First-principles data

Crystal	Symmetry	System	Functional	Result
Sr2AgAu6Al	C2/m	-	DFT-r2SCAN	ε$_{1}$ at 633 nm -8.5; imaginary dielectric function ε$_{2}$(633 nm) 17
monoclinic In$_{4}$AlGaP$_{2}$As$_{4}$	No. 8	biaxially strained by +1.5% in the (001) plane	DFT-r2SCAN	lowest optical-branch frequency at the BZ center (negative for an imaginary mode) 47.61 cm⁻¹